DFT results

At the r2SCAN with HSE06 band edges level, a F-for-S substitution (FS) in Sr2CuGaO3S [P4/nmm] (remark: further charges may be stable) shows a zero phonon line (hole capture at charge -1) of 1.06 eV, a relaxation energy (hole capture at charge -1) of 0.53 eV, a classical barrier to nonradiative capture (hole capture at charge -1) of 0.13 eV and an emission peak if radiative (hole capture at charge -1) of 0.53 eV.